TiNbCoAl5 in P4/mmm
functional: DFT (PBEsol)
ab-plane electron-phonon resistivity at 300 K: 47.31 μΩ·cm
ρ_c (phonon-limited, 300 K): 44.14 μΩ·cm
electron-phonon coupling constant λ: 0.430
electronic MFP λ_e (T = 300 K): 4.825 nm

Rh3Al5 in P-6m2
functional: DFT (r2SCAN)
ab-plane electron-phonon resistivity at 300 K: 14.76 μΩ·cm
ρ_c (phonon-limited, 300 K): 9.382 μΩ·cm
electron-phonon coupling constant λ: 0.339
electronic MFP λ_e (T = 300 K): 10.65 nm